vdW-DF2 predicts that Fe<sub>2</sub>(SeO<sub>3</sub>)<sub>3</sub> (P6<sub>3</sub>/m) has a m<sub>spin</sub>(Fe) of 3.64 Bohr magnetons.

As measured, FeTiO3 (R-3) has an ordered moment of 4 μB (ilmenite, for Fe). PBEsol with its own U and V gives ilmenite (FeTiO<sub>3</sub>) (using the r2SCAN+U-optimized structure) a m<sub>spin</sub>(Fe) of 3.41 Bohr magnetons.

Experimentally, Fe2As (P4/nmm) has an ordered moment of 1.28 μB (for Fe, 290 K, Fe I site). HSE06 predicts that Fe<sub>2</sub>As (P4/nmm) has a m<sub>spin</sub>(Fe) of 3.47 Bohr magnetons.